r2SCAN+U run on Fe3Li4F12 (P312) finished: cell volume (Z = 1) = 195.5 Å³
PBE+D3(BJ) run on indium bismuthide (P4/nmm) finished: unit cell volume (4 atoms) = 118.9 Å³, volume per atom = 29.73 Å³